Computed values

Q: What does r2SCAN+rVV10 give for Ge36Se64 glass (remark: a learned potential made the glass)?
A: The mass density (ρ) is 4.20 g cm⁻³.

Q: What does r2SCAN give for K2SiO3 (P21/c)?
A: The cohesion energy is 5.01 eV per atom.